{"compound": "C6H8Te4", "space_group": "P1", "system": "at 4 GPa", "method": "rev-vdW-DF2", "mh* (harmonic average over directions) [mₑ]": 0.847}
{"compound": "SrPd3Si2", "space_group": "P6/mmm, hexagonal", "method": "DFT (r2SCAN)", "average Bader charge of Sr [e]": 1.43, "average Bader charge of Pd [e]": -0.71, "average Bader charge of Si [e]": 0.35}
{"compound": "YAlN2", "space_group": "C2/m, monoclinic", "method": "DFT (PBEsol)", "softest optical mode frequency at q = 0 (negative if unstable) [cm^-1]": -243.6, "average electronic part of the relative permittivity": 8.165, "polarization-averaged long-wavelength refractive index": 2.857}
{"compound": "USc2NbC4", "space_group": "P2/m, monoclinic", "method": "DFT (r2SCAN)", "free-carrier plasma frequency [eV]": 3.19, "vF,rms [×10⁵ m/s]": 3.28, "electrical resistivity times electron MFP [×10⁻¹⁶ Ω m²]": 17.0, "smallest intraband plasma frequency [eV]": 2.61, "maximum Drude plasma frequency [eV]": 3.50, "ρ0λ along the best axis [×10⁻¹⁶ Ω m²]": 14.7}
{"compound": "Ti3Ag", "space_group": "P4/nmm, tetragonal", "method": "DFT (r2SCAN)", "N(EF) [per eV per atom]": 1.04}
{"compound": "Ba2Sr6PdAu", "space_group": "Fm-3m, cubic", "method": "DFT (r2SCAN)", "imaginary part of the interband dielectric function at 0.5 eV": 39, "imaginary part of the interband dielectric function at 0.75 eV": 42, "imaginary part of the interband dielectric function at 1 eV": 26, "imaginary part of the interband dielectric function at 1.25 eV": 14, "imaginary part of the interband dielectric function at 1.5 eV": 13, "imaginary part of the interband dielectric function at 2 eV": 9.2}
{"compound": "YSeS", "space_group": "Pmmm, orthorhombic", "system": "superlattice period 1 + 1", "method": "r²SCAN-L", "mh* (harmonic average over directions) [mₑ]": 0.482, "optical transition energy (median) [eV]": 5.113}
{"compound": "FeIr2Pd", "space_group": "R3m, rhombohedral", "method": "DFT (r2SCAN)", "mean atomic volume [A^3/atom]": 13.9}
{"compound": "K4PdP2S8", "space_group": "P-1", "system": "holes", "method": "HSE06 with spin–orbit coupling", "thermopower S with 1e+18 carriers/cm³ at 900 K [μV/K]": 790, "thermopower S with 1e+19 carriers/cm³ at 900 K [μV/K]": 592, "thermopower S with 1e+20 carriers/cm³ at 900 K [μV/K]": 394, "thermopower S with 1e+21 carriers/cm³ at 900 K [μV/K]": 199}
{"compound": "LuZn2", "space_group": "Imma", "method": "DFT (r2SCAN)", "average Bader charge of Lu [e]": 1.57, "average Bader charge of Zn [e]": -0.78}
{"compound": "GdGaGe2O7", "space_group": "P2_1/c, monoclinic", "system": "600 K", "method": "DFT (r2SCAN)", "frequency at which the normalised accumulated lattice thermal conductivity reaches 50% [cm^-1]": 56, "frequency at which the normalised accumulated lattice thermal conductivity reaches 90% [cm^-1]": 148}
{"compound": "K2NpO2Br4", "space_group": "C2/m, monoclinic", "method": "r²SCAN+rVV10", "density of states effective mass for electrons [mₑ]": 29, "effective density of states in the conduction band at 300 K [per cm³]": 3.9e+21, "energy separation to the next conduction band of the same spin [eV]": 0.00, "mh* (DOS) [mₑ]": 27, "NV (300 K) [per cm³]": 3.4e+21, "splitting between the top valence band and the next same-spin band [eV]": 0.47}